Simulation summary

## Al$_{2}$CuW (space group Cmmm, #65)
DFT (r2SCAN) results
electrons per atom (filled shells, W 5d): 5.3
band centre from the Fermi level (filled shells, W 5d): -2.66 eV
electrons per atom (filled shells, Cu 3d): 9.7
band centre from the Fermi level (filled shells, Cu 3d): -3.68 eV
electrons per atom (filled shells, Al 3p): 2.3
band centre from the Fermi level (filled shells, Al 3p): -4.30 eV

## SnInPt$_{2}$ (space group P$\bar{6}$m2, #187)
DFT (r2SCAN) results
colour CIELAB (L*): 80
colour CIELAB (a*): 6
colour CIELAB (b*): 9
colour CIELAB (C*): 11

## Rh2GeSb (space group Pmc21)
DFT (r2SCAN) results
plasma frequency: 3.63 eV
rms Fermi velocity: 7.73 ×10⁵ m/s
resistivity times mean free path: 29.1 ×10⁻¹⁶ Ω m²
lowest plasma frequency: 2.66 eV
highest plasma frequency: 4.97 eV
resistivity times mean free path along best axis: 15.5 ×10⁻¹⁶ Ω m²

## PtZnSr$_{3}$O$_{6}$ (space group R$\bar{3}$c, #167), CB electrons
r2SCAN + SOC results
remark: The electrons are so heavy that they may hop rather than move in bands, which the calculation assumes
Seebeck coefficient at 900 K (doping 1e+18 per cm³): -889 μV/K
Seebeck coefficient at 900 K (doping 1e+19 per cm³): -691 μV/K
Seebeck coefficient at 900 K (doping 1e+20 per cm³): -493 μV/K
Seebeck coefficient at 900 K (doping 1e+21 per cm³): -293 μV/K